Calculated properties

## TiIr3 [I4/mmm, no. 139]
PET-OMAD-S (machine-learned potential) results
unit cell volume (8 atoms): 112.9 Å³
volume per atom: 14.11 Å³

## Eu2SnP2 [Ibam, no. 72]
PBE+U results
unit cell volume: 575.0 Å³
number of atoms in the cell: 20